[a learned potential, harmonic, on a structure that the potential relaxed and DFT didn't] monoclinic Na₅WSbSe₈ in C2, element: Na: upper-to-lower edge frequency ratio of the lowest phonon band gap (machine-learning potential, 1 if no gap) = 1.06, ZPE (MLIP) = 24.4 meV per atom, vibrational entropy at 298 K by a learned potential = 634 J/(mol K), MLIP-predicted mean sodium phonon frequency = 127 cm-1, one-dimensional root-mean-square displacement of sodium at 298 K (MLIP) = 0.226 Å